First-principles data

1. MgPt5P (P4/mmm): r²SCAN total magnetic moment per formula unit 0.00 μ_B
2. MnVCl4I2 (C2/m): HSE06 (remark: another spin order may be lower) magnetic moment 6.0 μB/formula unit
3. MnZn (P4/mmm): PBEsol (remark: another spin order may be lower) magnetic moment 2.79 μB per formula unit
4. Ni$_2$CuCs$_5$O$_8$ (Immm, No. 71): r2SCAN+U total magnetic moment 0.00 μB/formula unit
5. Fe$_3$Ge (Pm$\bar{3}$m, No. 221): PBE total spin moment 6.28 μB/formula unit
6. NbV3O8 (C2/m): HSE06 (remark: another spin order may be lower) magnetic moment per formula unit 4.00 μB
7. PbBaOTe (Pnma, No. 62): r2SCAN+rVV10 net moment 0.00 μB/formula unit
8. Ti5Zn4Al (P4/mmm): HSE06 (remark: doubtful) total magnetic moment per formula unit 4.77 μ_B
9. PuCa$_2$KO$_6$ (R3, No. 146): r²SCAN magnetic moment per formula unit 1.0 μB
10. NbB6 (Pm-3m): PBE magnetic moment per formula unit 0.00 μB
11. MgNaP (P$\bar{6}$2m, No. 189): r²SCAN magnetic moment per formula unit 0.00 μB
12. Mn2TiS4 (Cm): PBEsol (remark: other calculations of this phase find no net moment) magnetic moment 2.49 μB per formula unit